Calculated properties

Q: What does PBEsol, at 300 K with vibrations give for MoCoSi (Pnma)?
A: The vibrationally corrected PBEsol equilibrium volume at room temperature is 12.37 Å³ per atom.